First-principles data

r2SCAN+rVV10 predicts that Pt2AsP3 (Pm) has a unit cell volume of 99.42 Å³ and a number of formula units Z of 1.